DFT results

Calculations on SrMg$_2$Ag$_4$ (I4/mmm, No. 139) with r2SCAN meta-GGA yield a reflectance at 450 nm of 69 %, a reflectance at 550 nm of 77 %, a reflectance at 633 nm of 81 % and a reflectance at 650 nm of 81 %.
Calculations on a Te monovacancy (VTe) in Al$_2$Te$_5$ (C2/m, No. 12) (4i, frac. coords. 0.41 0 0.12, growth conditions minimizing the defect's E$_{form}$) with r²SCAN+rVV10 with HSE06 band edges (remark: further charges may be stable) yield a formation energy in the 0 charge state with the Fermi level at the valence band maximum of 1.20 eV, a formation energy in the -1 charge state with the Fermi level at the valence band maximum of 2.08 eV and a formation energy in the -2 charge state with the Fermi level at the valence band maximum of 3.07 eV.